Computed values

With r2SCAN+D3, we obtain for TaAs2S2 in P3m1, No. 156 a total magnetic moment per formula unit of 0.00 μB.
With TPSS, we obtain for AlNiTlF6 in P312, No. 149 a total magnetic moment per formula unit of 2.00 μB.
Calculations on SnMgP2 in P4_12_12, No. 92 with r2SCAN meta-GGA yield a total magnetic moment per formula unit of 0.00 μB.
With DFT (PBEsol), we obtain for CdOs5Ti6 in P4/mmm, No. 123 a total magnetic moment per formula unit of 0.00 μB.
Calculations on SnCu3O4 in Pnnm, No. 58 with r2SCAN+rVV10 yield a total magnetic moment per formula unit of 0.00 μB.
With r2SCAN meta-GGA, we obtain for Ca3Nb4O12F2 in C2/c a total magnetic moment per formula unit of 0.00 μB.
With r2SCAN meta-GGA, we obtain for PdTi4B6 in P-6m2, No. 187 a total magnetic moment per formula unit of 0.00 μB.
Calculations on InGdTe2 in R-3m, No. 166 with r2SCAN+rVV10 yield a total magnetic moment per formula unit of 0.00 μB.
Calculations on Mn4Fe5 in P-3m1 with r2SCAN meta-GGA yield a total magnetic moment per formula unit of 7.73 μB.
Calculations on Mn2TiO6 in P-31m, No. 162 with r2SCAN+rVV10 (remark: not the ground state) yield a total magnetic moment per formula unit of 6.00 μB.
Calculations on CuPdVP2 in Pnma, No. 62 with r2SCAN+rVV10 (remark: the magnetic order is undecided) yield a total magnetic moment per formula unit of 0.6 μB.
With r2SCAN meta-GGA, we obtain for CaPdZn in Pnma a total magnetic moment per formula unit of 0.00 μB.